First-principles data

According to DFT (r2SCAN), magnesium hydroxyphosphate [Pnma] has a specific heat at constant volume at 298 K of 0.877 J/g·K.
According to hybrid DFT (HSE06), (NO2)BiF6 [Cmmm] has a calculated smallest direct gap of 5.15 eV, a calculated Eg^SOC of 5.11 eV and a calculated smallest same-k valence-to-conduction gap with SOC of 5.18 eV.